DFT-PBEsol predicts that Ga2AlP3 (No. 119) has a unit cell volume of 242.6 Å³ and a number of atoms in the cell of 12. MACE-MPA-0 (machine-learned potential) gives Sn3Hg3S2Te4 (No. 6) a unit cell volume (Z = 1) of 364.0 Å³. PET-OMat-S (machine-learned potential) predicts that NaGaP2S7 (No. 5) has a unit cell volume (Z = 2) of 559.2 Å³. r²SCAN+rVV10 gives Hg2In4Sn2SeS11 (C2/m) a unit cell volume (80 atoms) of 1922 Å³. r²SCAN+rVV10 predicts that IrO3(NO2)2 (P42/mnm) has a unit cell volume of 284.6 Å³ and a number of atoms in the cell of 20. DFT (r2SCAN) predicts that La2YFeRu2Si6 (No. 5) has a unit cell volume of 441.4 Å³ and a number of formula units Z of 2. SCAN gives purple plague (AuAl2) (No. 225) a unit cell volume of 212.3 Å³ and a number of atoms in the cell of 12. DFT (r2SCAN) gives LuCoH3 (No. 63) a unit cell volume (20 atoms) of 172.4 Å³ and a volume per atom of 8.620 Å³. DFT (r2SCAN) predicts that CsAgCl2 (P3121) has a unit cell volume (12 atoms) of 438.1 Å³. MACE-MPA-0 (machine-learned potential) predicts that PtAl (No. 123) has a unit cell volume (Z = 1) of 29.48 Å³ and a volume per atom of 14.74 Å³. optB88-vdW predicts that 3R-MoSSe has a unit cell volume (hexagonal axes, 9 atoms) of 177.1 Å³. revPBE gives AlGa2B3N3P3 (No. 157) a unit cell volume (12 atoms) of 146.4 Å³. DFT-PBEsol gives BaSrZr2O6 (No. 123) a unit cell volume of 144.2 Å³ and a number of formula units Z of 1. PET-OMat-S (machine-learned potential) gives CaNi3Ag2 (No. 65) a unit cell volume of 196.4 Å³ and a number of atoms in the cell of 12. hybrid DFT (HSE06) predicts that BeMgHgSe3 (No. 8) has a unit cell volume of 284.4 Å³, a number of formula units Z of 2 and a volume per atom of 23.70 Å³. PET-OMat-S (machine-learned potential) predicts that CoNiSi4 (No. 59) has a unit cell volume (Z = 2) of 155.4 Å³. hybrid DFT (HSE06) predicts that Ba2Cl5 (No. 72) has a unit cell volume (Z = 4) of 797.5 Å³. r²SCAN+rVV10 predicts that (O2)6Al12(F2)F46 (P-1) has a unit cell volume of 846.0 Å³, a number of atoms in the cell of 72 and a volume per atom of 11.75 Å³. PET-OMat-S (machine-learned potential) predicts that MgZrRuCu (No. 99) has a unit cell volume (Z = 1) of 67.12 Å³ and a volume per atom of 16.78 Å³. r²SCAN+SOC predicts that Pt6ZnGa (No. 65) has a unit cell volume of 239.4 Å³ and a number of atoms in the cell of 16. DFT-PBE gives La2FeAlO6 (No. 148) a unit cell volume (hexagonal axes) of 343.3 Å³, a number of formula units Z of 3 and a volume per atom of 11.44 Å³. PET-OMat-S (machine-learned potential) gives zincblende magnesia a unit cell volume (8 atoms) of 98.31 Å³. r²SCAN+U predicts that PbFeO3 (P4mm) has a unit cell volume of 64.95 Å³, a number of formula units Z of 1 and a volume per atom of 12.99 Å³. DFT-PBEsol gives BeZnSi2As4 (I-4) a unit cell volume (Z = 2) of 321.5 Å³.